Simulation summary

With PBEsol, we obtain for InCo5S8 (space group C2/m) a mean distance from the Co site to its 6 nearest neighbours of 2.243 Å.